DFT results

crystal, symmetry, case, method, remark, result
NbReS3Se, P3m1, -, r2SCAN+D3(BJ), -, volumetric mass density 6.628 g/cm^3; ⟨d_NN⟩ 2.446 Å; cell parameter a 3.314 Å; lattice parameter c 11.96 Å; mean distance between the niobium site and the 6 closest atoms 2.466 Å
V2NiB2, P4/mbm, -, DFT (r2SCAN), -, real part of the dielectric function at 633 nm 4.1; imaginary part of the dielectric constant at a wavelength of 633 nm 23
MgFe2I8, C2/m, -, r2SCAN+U+rVV10, -, ΔE_hull 84 meV atom⁻¹; volumetric mass density 4.52 g/cm^3; formation energy with SOC -0.474 eV/atom
USbBi, P4/nmm, +3.6% biaxial strain in the (100) plane, DFT (r2SCAN), "doubtful: the cells may be in different spin or electronic states, so their differences needn't come from the stated change", net spin moment 0.7 Bohr magnetons per atom
GeBrCl, P-1, -, r2SCAN+rVV10, -, ΔE_hull 25 meV atom⁻¹; atomisation energy per atom 3.02 eV/atom; volumetric mass density 3.67 g/cm^3
Na4Ag2Br3Cl3, Amm2, -, DFT (LDA), doubtful: it includes the strain energy of another functional's geometry, heat of formation -1.4 eV/atom
RuSn, Pm-3m, -, DFT (r2SCAN), -, bare Drude plasma energy 3.97 eV; lowest volume plasmon energy E_p 18.40 eV; absorptance averaged over the solar spectrum in the opaque limit 45 %; T_lum (film thickness 10 nm) 23 %; absorptive part ε_2 of the interband dielectric function averaged from 800 to 2500 nm 26
Ti2CO, P-3m1, -, SCAN, -, calculated E_g 0.0 eV